Calculated properties

r2SCAN+rVV10 with HSE06 band edges predicts that C2/c Lu2SiO5(11-1) on R-3m CaGa2As2(10-14) has a valence band offset E_v(Lu2SiO5) − E_v(CaGa2As2) of -5.44 eV and a conduction band offset E_c(Lu2SiO5) − E_c(CaGa2As2) of 0.671 eV.
r2SCAN+rVV10 with HSE06 band edges gives pyrochlore La2Zr2O7 (110) covered by cubic Si (110) a valence band offset E_v(Si) − E_v(La2Zr2O7) of 3.33 eV and a conduction band offset E_c(Si) − E_c(La2Zr2O7) of -1.10 eV.
r2SCAN+rVV10 with HSE06 band edges gives monoclinic As2Te3 (100) covered by cubic BaSnO3 (100) a valence band offset E_v(BaSnO3) − E_v(As2Te3) of -1.20 eV and a conduction band offset E_c(BaSnO3) − E_c(As2Te3) of 0.717 eV.
r2SCAN+rVV10 with HSE06 band edges predicts that orthorhombic RuSb2 (010) covered by cubic GaAs (110), fit 2 has a valence band offset E_v(GaAs) − E_v(RuSb2) of 0.243 eV and a conduction band offset E_c(GaAs) − E_c(RuSb2) of 1.03 eV.
r2SCAN+rVV10 with HSE06 band edges gives tetragonal TeO2 (110) covered by orthorhombic YF3 (101) a valence band offset E_v(YF3) − E_v(TeO2) of -3.83 eV and a conduction band offset E_c(YF3) − E_c(TeO2) of 2.35 eV.
r2SCAN+rVV10 with HSE06 band edges predicts that tetragonal GeO2 (100) covered by tetragonal Cu2CdSiTe4 (001) has a valence band offset E_v(Cu2CdSiTe4) − E_v(GeO2) of 3.77 eV and a conduction band offset E_c(Cu2CdSiTe4) − E_c(GeO2) of 1.16 eV.
r2SCAN+rVV10 with HSE06 band edges gives Fm-3m LiBr(100) on P42/nmc Zn3P2(001) a valence band offset E_v(LiBr) − E_v(Zn3P2) of -3.64 eV and a conduction band offset E_c(LiBr) − E_c(Zn3P2) of 1.33 eV.
r2SCAN+rVV10 with HSE06 band edges gives orthorhombic Zn2SnO4 (100) [spinel (110)] covered by cubic BP (110) a valence band offset E_v(BP) − E_v(Zn2SnO4) of 1.86 eV and a conduction band offset E_c(BP) − E_c(Zn2SnO4) of 1.00 eV.
r2SCAN+rVV10 with HSE06 band edges gives Pm-3m BaZrO3(110) on Imma MgB7(011), fit 2 a valence band offset E_v(BaZrO3) − E_v(MgB7) of -2.95 eV and a conduction band offset E_c(BaZrO3) − E_c(MgB7) of -0.424 eV.
r2SCAN+rVV10 with HSE06 band edges predicts that orthorhombic PbO (100) covered by orthorhombic Al4CO4 (010) has a valence band offset E_v(Al4CO4) − E_v(PbO) of -2.39 eV and a conduction band offset E_c(Al4CO4) − E_c(PbO) of -0.08 eV.
HSE gives I-42d MgGeP2(110) on I-42d CuGaSe2(110) (remark: not checked against measurements) a valence band offset E_v(MgGeP2) − E_v(CuGaSe2) of -0.39 eV and a conduction band offset E_c(MgGeP2) − E_c(CuGaSe2) of 0.32 eV.
r2SCAN+rVV10 with HSE06 band edges gives orthorhombic GdAlO3 (110) covered by monoclinic MnPS3 (001) (remark: 4f levels left out) a valence band offset E_v(MnPS3) − E_v(GdAlO3) of 0.142 eV and a conduction band offset E_c(MnPS3) − E_c(GdAlO3) of -3.71 eV.
r2SCAN+rVV10 with HSE06 band edges gives Ia-3 La2O3(110) on F-43m ZnSe(110) a valence band offset E_v(La2O3) − E_v(ZnSe) of -1.64 eV and a conduction band offset E_c(La2O3) − E_c(ZnSe) of 0.928 eV.
r2SCAN+rVV10 with HSE06 band edges predicts that P-3m1 La2O2Se(01-11) on P21/c Ba3P14(10-1) has a valence band offset E_v(La2O2Se) − E_v(Ba3P14) of -0.25 eV and a conduction band offset E_c(La2O2Se) − E_c(Ba3P14) of 0.58 eV.
r2SCAN+rVV10 with HSE06 band edges predicts that Fm-3m NaF(100) on Fm-3m LiF(100) has a valence band offset E_v(NaF) − E_v(LiF) of 0.632 eV and a conduction band offset E_c(NaF) − E_c(LiF) of -2.38 eV.
r2SCAN+rVV10 with HSE06 band edges predicts that P63/mmc MoSe2(0001) on Fm-3m AgBr(100) has a valence band offset E_v(MoSe2) − E_v(AgBr) of 0.25 eV and a conduction band offset E_c(MoSe2) − E_c(AgBr) of -0.29 eV.
r2SCAN+rVV10 with dielectric-dependent hybrid r2SCAN band edges gives tetragonal ZnSnP2 (100) covered by cubic CuBr (100), fit 2 (remark: not checked against measurements) a valence band offset E_v(CuBr) − E_v(ZnSnP2) of -0.16 eV and a conduction band offset E_c(CuBr) − E_c(ZnSnP2) of 0.73 eV.
r2SCAN+rVV10 with HSE06 band edges predicts that orthorhombic AlGaN2 (010) [wurtzite (10-10)] covered by hexagonal BeO (10-10) has a valence band offset E_v(BeO) − E_v(AlGaN2) of -1.71 eV and a conduction band offset E_c(BeO) − E_c(AlGaN2) of 3.50 eV.
r2SCAN+rVV10 with HSE06 band edges predicts that tetragonal InGaAs2 (100) [zincblende (110)] covered by rhombohedral BaTiO3 (11-20), fit 3 has a valence band offset E_v(BaTiO3) − E_v(InGaAs2) of -3.15 eV and a conduction band offset E_c(BaTiO3) − E_c(InGaAs2) of -0.0434 eV.
r2SCAN+rVV10 with HSE06 band edges predicts that cubic CaTe (100) covered by cubic PbS (100) has a valence band offset E_v(PbS) − E_v(CaTe) of 0.396 eV and a conduction band offset E_c(PbS) − E_c(CaTe) of -1.18 eV.
r2SCAN+rVV10 with HSE06 band edges gives R-3m NaHF2(01-12) on Fd-3m Si(100), fit 2 a valence band offset E_v(NaHF2) − E_v(Si) of -6.29 eV and a conduction band offset E_c(NaHF2) − E_c(Si) of 2.00 eV.
r2SCAN+rVV10 with HSE06 band edges predicts that orthorhombic HfGeTe4 (010) covered by cubic NaCl (110) has a valence band offset E_v(NaCl) − E_v(HfGeTe4) of -3.02 eV and a conduction band offset E_c(NaCl) − E_c(HfGeTe4) of 3.02 eV.
r2SCAN+rVV10 with HSE06 band edges predicts that orthorhombic MgSiN2 (010) covered by 4H SiC (11-20) has a valence band offset E_v(SiC) − E_v(MgSiN2) of 2.00 eV and a conduction band offset E_c(SiC) − E_c(MgSiN2) of -0.44 eV.
r2SCAN+rVV10 with HSE06 band edges gives orthorhombic Zn2SnO4 (001) [spinel (100)] covered by tetragonal Bi2O2Se (101) a valence band offset E_v(Bi2O2Se) − E_v(Zn2SnO4) of 1.34 eV.